When Zr2Ni3Ga5 (#36) (pair: Ga Ni) is calculated with PET-OMATPES scaled to r2SCAN, in a cluster expansion on structures that the potential relaxed and DFT didn't, the order–disorder Tc (MLIP cluster expansion, rescaled to DFT) is 2150 K, the complete disordering temperature (MLIP-based cluster expansion, scaled to DFT) is 2200 K, the proportion of anti-site defects at 1000 K (MLIP-based CE, DFT-scaled) is 0.0 % and the DFT-scaled ordering energy (ML potential cluster expansion) is 160 meV/atom.